We ran revTPSS on ScAlNb2O8 [P2] (remark: doubtful: it includes the strain energy of another functional's geometry) and found that its energy of mixing from ScNbO4 and AlNbO4 in the P2/c structure is 20.92 meV/atom.